Computed values

Crystal & Space group & Method & Perceptual lightness L* & CIE a* & b* coordinate in CIELAB colour space & C* \\
\hline
PrMnGe & P4/nmm & DFT (r2SCAN) & 75 & 1 & 4 & 4 \\
monoclinic Ca₂Rh₂Tl₃ & C2/m, No. 12 & DFT (r2SCAN) & 77 & 2 & 1 & 2 \\
orthorhombic YAuGa & Imm2, No. 44 & DFT (r2SCAN) & 75 & 0.00 & 6 & 6 \\
rhombohedral ordered ScHf₀.₇₅Ti₀.₂₅N₂ & R3̄m, No. 166 & DFT (r2SCAN) & 73 & 27 & 58 & 64 \\
monoclinic AgGa₂Al₆ & C2/c, No. 15 & DFT (r2SCAN) & 93 & 0.00 & 0.00 & 0.00 \\
Sr3Al4Sn2 & P-62m & DFT (r2SCAN) & 83 & 1 & 4 & 4 \\
tetragonal La₂PdPt₄Ge₃ & P4̄m2, No. 115 & DFT (r2SCAN) & 75 & -1 & 6 & 6 \\
monoclinic Ca₃PtZn₃ & C2/m, No. 12 & DFT (r2SCAN) & 81 & 3 & 2 & 4 \\
cubic Sr₃Pd₂₀P₆ & Fm3̄m, No. 225 & DFT (r2SCAN) & 75 & 2 & 7 & 7 \\
trigonal Sr₃Au₄Zn₂In₂ & P3̄m1, No. 164 & DFT (r2SCAN) & 80 & 4 & 4 & 5 \\
tetragonal BaIn₆Bi₂ & P4/mmm, No. 123 & r2SCAN+rVV10 & 89 & 0.00 & 1 & 1 \\
orthorhombic Cu₂AsS₃ & Cmc2₁, No. 36 & DFT (r2SCAN) & 55 & -8 & -9 & 12 \\
L12 Hf₃Al & - & DFT (r2SCAN) & 83 & -3 & 5 & 6 \\
orthorhombic Y₄SnCBi & Cmcm, No. 63 & DFT (r2SCAN) & 70 & -2 & 2 & 3 \\
tetragonal LaScGe & P4/nmm, No. 129 & DFT (r2SCAN) & 75 & -3 & 1 & 3 \\
ErPdPb & P-62m & DFT (r2SCAN) & 77 & 6 & 7 & 9 \\